ZnCNi$_{3}$ (space group #221) / SevenNet-0 (machine-learned potential) / unit cell volume (5 atoms) 53.30 Å³
Cs$_{2}$Ge$_{2}$Br$_{3}$Cl$_{3}$ (space group #1) / r2SCAN+rVV10 / unit-cell volume 337.6 Å³ / number of formula units Z 1
Ni$_{2}$K$_{3}$O$_{4}$ (space group #63) / r2SCAN+U / volume of the conventional unit cell 574.2 Å³ / number of atoms in the cell 36
TiZrCaBaO$_{6}$ (space group #216) / MACE-MPA-0 (machine-learned potential) / volume of the conventional unit cell 545.1 Å³ / number of formula units Z 4 / volume per atom 13.63 Å³
FeCsF$_{3}$ (space group #8) / r2SCAN / unit cell volume 970.2 Å³ / number of formula units Z 12
Cr$_{2}$MgCuBa$_{2}$F$_{14}$ (space group #15) / r2SCAN+U / cell volume V (80 atoms) 1038 Å³
NiZr$_{2}$P (space group #38) / PBEsol / unit-cell volume (8 atoms) 130.0 Å³ / volume per atom 16.25 Å³
Na2NbF6 (space group P42/mnm) / r2SCAN / unit cell volume (18 atoms) 256.7 Å³
GaAgTe$_{2}$ (space group #160) / PET-OMat-S (machine-learned potential) / volume of the unit cell (hexagonal axes, 12 atoms) 388.5 Å³
GdRuSi (space group P4/nmm) / r2SCAN / conventional cell volume 117.7 Å³ / number of atoms in the cell 6
CuNiSr$_{2}$As$_{2}$ (space group #187) / LDA / volume of the conventional unit cell 123.1 Å³ / number of formula units Z 1
Al$_{2}$Ru$_{3}$W (space group #123) / PBEsol / volume of the conventional unit cell (6 atoms) 82.03 Å³